Compound	Space group	Case	Functional	⟨δ⟩ relative to Ir metal [mm/s]
Ir5BeGa4	P4/mmm	193Ir Mössbauer spectrum	r²SCAN	-1.03